Simulation summary

| Formula | Space group | Theory | Bulk modulus [GPa] |
|---|---|---|---|
| ordered In0.2Ga0.8Bi | I-4m2 | SevenNet-l3i5 (machine-learned potential) | 35 |
| AlCa2Ir3 | P6_3/mmc | r2SCAN | 138 |